Simulation summary

PBEsol run on intermetallic Ta2CoIr3 [R-3m, No. 166] finished: cell volume (hexagonal axes, 18 atoms) = 266.0 Å³